Simulation summary

DFT (r2SCAN) predicts that Li3ZnInS4 [#7] has a D_calc of 3.14 g/cm3, an energy relative to the most stable decomposition products of 41 meV atom⁻¹ and a cohesive energy per atom of 3.45 eV per atom.

PBE+U gives Na2Mn2As2O7(AsO4) [#5] a D_calc of 3.52 g/cm3 and a D(EF) of 0.13 per eV per atom.

r²SCAN+rVV10 predicts that RbAgSe [#63] has a D_calc of 4.85 g/cm3, an energy relative to the most stable decomposition products of 33 meV atom⁻¹ and a cohesive energy per atom of 3.00 eV per atom.

DFT (r2SCAN) gives NpMn2Si2 [#139] a D_calc of 7.89 g/cm3, an energy relative to the most stable decomposition products of -122 meV atom⁻¹, a cohesive energy per atom of 4.60 eV per atom and a D(EF) of 0.28 per eV per atom.

r²SCAN+U gives ordered K0.2Na0.8F [#166] a D_calc of 2.82 g/cm3 and an energy relative to the most stable decomposition products of 23 meV atom⁻¹.

DFT (r2SCAN) gives LiCuTe [#216] a D_calc of 5.48 g/cm3, an energy relative to the most stable decomposition products of 77 meV atom⁻¹ and a cohesive energy per atom of 3.14 eV per atom.

DFT (r2SCAN) gives LaMnSbO [P4/nmm] a D_calc of 6.35 g/cm3, an energy relative to the most stable decomposition products of -104 meV atom⁻¹ and a cohesive energy per atom of 5.16 eV per atom.

DFT (r2SCAN) gives PbTaBrF6 [Cm] a D_calc of 5.67 g/cm3, an energy relative to the most stable decomposition products of 15 meV atom⁻¹ and a cohesive energy per atom of 4.87 eV per atom.

DFT (PBE) gives AgAsS2 [#14] a D_calc of 4.33 g/cm3, an energy relative to the most stable decomposition products of 42 meV atom⁻¹ and a cohesive energy per atom of 2.99 eV per atom. In the lab, AgAsS2 (smithite, C2/c) shows a density of 4.93 g/cm³ (calculated from X-ray cell).

DFT (r2SCAN) predicts that Nb4Ir4Ga4Al [#215] has a D_calc of 10.80 g/cm3, a cohesive energy per atom of 5.91 eV per atom and a D(EF) of 0.49 per eV per atom.

r²SCAN+U gives Bi2FeAlO6 [#12] a D_calc of 7.43 g/cm3.

DFT (r2SCAN) predicts that L12 TiCo3 [Pm-3m] (no spin) has a D_calc of 8.41 g/cm3, a cohesive energy per atom of 4.77 eV per atom and a D(EF) of 0.981 per eV per atom.

DFT (r2SCAN) gives Nb8S [#38] a D_calc of 8.14 g/cm3, an energy relative to the most stable decomposition products of 30 meV atom⁻¹, a cohesive energy per atom of 6.28 eV per atom and a D(EF) of 1.05 per eV per atom.

DFT (r2SCAN) gives Hf3Pd4Bi4 [#121] a D_calc of 11.29 g/cm3, an energy relative to the most stable decomposition products of -8 meV atom⁻¹ and a cohesive energy per atom of 4.57 eV per atom.

DFT (r2SCAN) predicts that SrCo2AlO6 [#12] has a D_calc of 4.59 g/cm3, an energy relative to the most stable decomposition products of 21 meV atom⁻¹ and a cohesive energy per atom of 5.38 eV per atom.

r²SCAN+rVV10 predicts that ScTi3N5 [Cm] has a D_calc of 4.41 g/cm3 and a cohesive energy per atom of 6.59 eV per atom.

DFT-LDA gives CaZn [Pm-3m] a D_calc of 3.94 g/cm3 and a D(EF) of 0.63 per eV per atom. Measurements on CaZn (CrB type, Cmcm) find a density of 3.23 g/cm³ (X-ray density, X-ray diffraction).

DFT (r2SCAN) predicts that Li2SiO3 [#36] has a D_calc of 2.55 g/cm3, an energy relative to the most stable decomposition products of -42 meV atom⁻¹ and a cohesive energy per atom of 5.46 eV per atom. Measurements on it find a density of 2.52 g/cm³ (298 K).

rev-vdW-DF2 gives NbOBr2 [#5] a D_calc of 4.85 g/cm3.

DFT (r2SCAN) predicts that Al4Mo3O3N6 [#150] has a D_calc of 5.85 g/cm3 and a cohesive energy per atom of 5.93 eV per atom.

DFT (r2SCAN) predicts that Ga2BAs2Sb [#119] has a D_calc of 5.468 g/cm3, a ⟨dNN⟩ of 2.357 Å, an a-axis lattice constant of 3.885 Å, a length of lattice vector c of 16.97 Å and a B-site bond length averaged over the 4 nearest neighbours of 2.240 Å.

DFT (r2SCAN) gives NaAg3Bi2O6 [#15] a D_calc of 7.17 g/cm3, an energy relative to the most stable decomposition products of -8 meV atom⁻¹ and a cohesive energy per atom of 3.48 eV per atom.

DFT (r2SCAN) gives Ca2Ni3O6 [C2/m] a D_calc of 4.83 g/cm3, an energy relative to the most stable decomposition products of 78 meV atom⁻¹ and a cohesive energy per atom of 5.02 eV per atom.

DFT (r2SCAN) gives SrIr2As2 [#154] a D_calc of 9.97 g/cm3, an energy relative to the most stable decomposition products of -18 meV atom⁻¹ and a cohesive energy per atom of 5.08 eV per atom.